First-principles data

compound, symmetry, functional, result
Mg5Pt3, Cmmm, r2SCAN, unit cell volume (16 atoms) 263.7 Å³
Al5N3PBi, R3m, r2SCAN, "volume of the unit cell (hexagonal axes, 30 atoms) 466.9 Å³"
In3P2Sb, Imm2, PBEsol, cell volume (12 atoms) 338.1 Å³; volume per atom 28.17 Å³
FeGe, P4/mmm, r2SCAN, conventional cell volume (Z = 1) 25.10 Å³
Mg2TeS, P-4m2, r2SCAN, unit cell volume 110.6 Å³; number of formula units Z 1
H3F2, P1, HSE06+D3(BJ), cell volume V (10 atoms) 128.4 Å³
zinc-blende AlAs, F-43m, r2SCAN, volume of the conventional unit cell 183.6 Å³; number of atoms in the cell 8; volume per atom 22.95 Å³
InAlN2, R-3m, PET-OMAD-S (machine-learned potential), "volume of the unit cell (hexagonal axes, 12 atoms) 124.5 Å³"
Cs2CdTl7, P4_2/mcm, r2SCAN, volume of the unit cell 724.2 Å³; number of formula units Z 2; volume per atom 36.21 Å³
Mg4ZnSe2Te3, R3m, HSE06, unit cell volume (hexagonal axes) 897.2 Å³; number of formula units Z 3; volume per atom 29.91 Å³
Hf3ZrRu4Sb4, P-43m, PBEsol, conventional cell volume 244.5 Å³; number of atoms in the cell 12
Sr2Pd4Zn3Ge, P-4m2, r2SCAN, cell volume V 196.9 Å³; number of atoms in the cell 10